Computed values

cubic TiCoSb(110)/orthorhombic LaYO$_{3}$(100) interface by r²SCAN+rVV10 => work of separation 2.15 J/m², shortest distance across 1.88 Å, interface dipole 1.50 eV
orthorhombic AlGaN$_{2}$(110) [wurtzite (10-10)]/orthorhombic Ba$_{3}$P$_{4}$(010) interface by r²SCAN+rVV10 => work of separation 1.13 J/m², shortest distance across 2.53 Å, interface dipole 2.05 eV
tetragonal InGaAs$_{2}$(001) [zincblende (100)]/monoclinic Al$_{2}$O$_{3}$(100) interface by r²SCAN+rVV10 => work of separation 0.47 J/m², shortest distance across 2.16 Å, interface dipole 0.91 eV
trigonal HfS$_{2}$(0001)/hexagonal MoTe$_{2}$(0001) interface, lattice match 2 by r²SCAN+rVV10 => work of separation 0.293 J/m², shortest distance across 3.57 Å, interface dipole 0.549 eV
Hf-ended SrHfO$_{3}$(010) (orthorhombic perovskite type) with a CuAu(101) overlayer by r²SCAN+rVV10 (remark: this method failed a lab check: a work of adhesion's change between two substrates) => work of separation 1.18 J/m², work of adhesion (at most twice the metal's surface energy) 1.18 J/m², contact angle 99 degrees
TiO$_{2}$(100) [P4$_{2}$/mnm]/cubic CaO(100) interface by r²SCAN+rVV10 => work of separation 0.374 J/m², shortest distance across 2.50 Å, interface dipole 0.888 eV
orthorhombic BaPd(010)/α-Co$_{2}$Si(100) interface by r²SCAN+rVV10 => work of separation 1.99 J/m², shortest distance across 2.51 Å, contact potential -1.88 eV
Sc-ended ScB$_{2}$(11$\bar{2}$1) (aluminium diboride type) with a Cu$_{3}$Au(111) overlayer by r²SCAN+rVV10 => work of separation 2.57 J/m², work of adhesion (at most twice the metal's surface energy) 2.57 J/m², contact angle 55 degrees, spacing 1.37 Å
tetragonal TiAl(110)/orthorhombic InGaN$_{2}$(100) [wurtzite (11-20)] interface by r²SCAN+rVV10 (remark: this method failed a lab check: work of separation) => work of separation 3.39 J/m²
cubic SrCl$_{2}$(110)/orthorhombic GeAsSe(001) interface by r²SCAN+rVV10 => work of separation 0.244 J/m², shortest distance across 3.49 Å, interface dipole -0.0453 eV
BeO(10$\bar{1}$0) (wurtzite type) with a Pb(111) overlayer by r²SCAN+rVV10 (remark: this method failed a lab check: a work of adhesion's change between two substrates) => work of separation 0.390 J/m², work of adhesion (at most twice the metal's surface energy) 0.388 J/m²
TaN-ended TaN(10$\bar{1}$1) (tungsten carbide structure) with an Ag(111) overlayer by r²SCAN+rVV10 => work of separation 1.96 J/m², work of adhesion (at most twice the metal's surface energy) 1.96 J/m², contact angle 54 degrees, spacing 2.46 Å
P4/mbm KAlF4(001) on I23 Bi12GeO20(100) by r²SCAN+rVV10 => work of separation 0.321 J/m², shortest distance across 2.69 Å, interface dipole -0.807 eV
hexagonal AlN(11$\bar{2}$0)/orthorhombic Ge$_{2}$ON$_{2}$(110) interface by r²SCAN+rVV10 => work of separation 3.24 J/m², shortest distance across 1.85 Å, interface dipole -0.149 eV
tetragonal KAgO(110)/trigonal PtS$_{2}$(0001) interface by r²SCAN+rVV10 => work of separation 0.37 J/m², shortest distance across 3.14 Å, interface dipole -1.68 eV
hexagonal TiB$_{2}$(10$\bar{1}$1)/rhombohedral CdCN$_{2}$(01$\bar{1}$2) interface by r²SCAN+rVV10 (remark: this method failed a lab check: work of separation) => work of separation 1.52 J/m²